Computed values

Sc2Ge3 [Immm, #71] by r²SCAN => highest mode slope 5.3 cm-1/GPa, highest mode Gruneisen parameter 1.66, least Gruneisen parameter of modes from 50 cm-1 0.2, bulk modulus 87 GPa
LaAu2In3 [C2/m] by r²SCAN => electrons per atom (filled shells, La 5d) 2.2, band centre from the Fermi level (filled shells, La 5d) -2.61 eV, electrons per atom (filled shells, La 4f) 0.2, band centre from the Fermi level (filled shells, La 4f) -1.83 eV, electrons per atom (filled shells, Au 5d) 9.5, band centre from the Fermi level (filled shells, Au 5d) -5.02 eV
Pt3RhB2 [Pm, #6] by r²SCAN => shear modulus 46.5 GPa, Young's modulus 131 GPa, Poisson ratio 0.41, density 15.4 g/cm³, hydrostatic bulk modulus 247 GPa, universal anisotropy index 2.3
wurtzite zinc(II) oxide [P6_3mc, #186], substitutional Sn impurity at the Zn site paired with a substitutional F impurity at the O site by HSE => binding energy (positive if they attract) (Fermi level at the valence band's top) -1.19 eV, binding energy (positive if they attract) (Fermi level at mid-gap) -1.19 eV, binding energy (positive if they attract) (Fermi level at the conduction band's bottom) 0.80 eV, binding energy (positive if they attract) (between neutral defects) 0.80 eV